Simulation summary

Task: estimate the DFT-r2SCAN result for the 119Sn Mössbauer spectrum of Pt12CuSn3 in P4/mmm.
Answer: mean isomer shift δ with respect to CaSnO$_3$ or SnO$_2$ 1.40 mm/s

Task: estimate the DFT-r2SCAN result for 119Sn Mössbauer spectroscopy of Sn$_3$AgSr$_2$ in Fmmm, no. 69.
Answer: mean isomer shift δ with respect to CaSnO$_3$ or SnO$_2$ 1.89 mm/s

Task: estimate the DFT-r2SCAN result for 119Sn Mössbauer spectroscopy of Sn$_4$Au$_2$Pt in C2/m, no. 12.
Answer: mean isomer shift δ with respect to CaSnO$_3$ or SnO$_2$ 2.31 mm/s

Task: estimate the r2SCAN+rVV10 result for 119Sn Mössbauer spectroscopy of Sn$_4$GeS$_6$ in Cc, no. 9.
Answer: mean isomer shift δ with respect to CaSnO$_3$ or SnO$_2$ 3.47 mm/s